First-principles data

DFT (PBEsol) gives In8Pd2Ce [C2/m] an E_f of -0.32 eV per atom.
r2SCAN meta-GGA gives Fe12Ga2SiGe [I4/mmm] (spins ferromagnetic) (remark: doubtful: it includes the strain energy of another functional's geometry) an E_f of -0.08 eV per atom.
HSE06 hybrid DFT gives Y8InSe4 [I4/m] (remark: doubtful: it includes the strain energy of another functional's geometry) an E_f of -1.28 eV per atom.
r²SCAN+rVV10 gives GaCuSrBa [R3m] an E_f of -0.24 eV per atom.
DFT (PBEsol) predicts that K2RbCs3Sb2 [P3m1] has an E_f of -0.41 eV per atom.
OFR2 gives PtAg2 [P-3m1] an E_f of -0.05 eV per atom.
r2SCAN meta-GGA gives AgInS2 [Pnma] an E_f of -0.53 eV per atom.
r2SCAN meta-GGA predicts that Fr2KCdF6 [Fm-3m] has an E_f of -2.54 eV per atom.
r2SCAN meta-GGA gives Sc6PtAs2 [P-62m] an E_f of -1.06 eV per atom.
DFT-LDA gives TiMo2S3Se3 [Cm] an E_f of -0.97 eV per atom.
r2SCAN meta-GGA predicts that CuPdAs6 [C2/m] has an E_f of -0.09 eV per atom.
r2SCAN meta-GGA predicts that CuNiHfMg [F-43m] has an E_f of -0.22 eV per atom.